Computed values

rhombohedral Y<sub>2</sub>ZnPd<sub>3</sub> (R-3m) by PBEsol+DMFT -> linear specific heat coefficient γ 6.990 mJ/(mol K²)
tetragonal Hf<sub>4</sub>MnCu (P4/mmm), +1% [100] uniaxial strain, lateral dimensions fixed by PBEsol+DMFT -> linear specific heat coefficient γ 33.516 mJ/(mol K²)
hexagonal Pd<sub>3</sub>In (P6<sub>3</sub>/mmc) by PBEsol+DMFT -> linear specific heat coefficient γ 3.468 mJ/(mol K²)
V<sub>2</sub>IrC, (11-20)-oriented film, thickness ≈ 7 Å, indices referred to the ordered cell by PBEsol+DMFT -> linear specific heat coefficient γ 10.372 mJ/(mol K²)
orthorhombic CoRh<sub>2</sub>Se<sub>2</sub>S<sub>2</sub> (Imma) by PBEsol+DMFT -> linear specific heat coefficient γ 13.587 mJ/(mol K²)
CoAu2AgIn (P3m1) by PBEsol+DMFT -> linear specific heat coefficient γ 38.985 mJ/(mol K²)
tetragonal ZrMoN (100) surface (P4/nmm), 4.8 Å thick film by PBEsol+DMFT -> linear specific heat coefficient γ 10.164 mJ/(mol K²)
cubic Co<sub>7</sub>In (Fm-3m) by PBEsol+DMFT -> linear specific heat coefficient γ 105.84 mJ/(mol K²)
tetragonal TiHg (P4/nmm) by PBEsol+DMFT -> linear specific heat coefficient γ 9.570 mJ/(mol K²)
Ti4NbGa3 (I4/mmm) by PBEsol+DMFT -> linear specific heat coefficient γ 9.704 mJ/(mol K²)
cubic FeSc<sub>3</sub>N (Pm-3m) by PBEsol+DMFT -> linear specific heat coefficient γ 42.505 mJ/(mol K²)
Hf6ZrTiN2 (Fm-3m) by PBEsol+DMFT -> linear specific heat coefficient γ 24.40 mJ/(mol K²)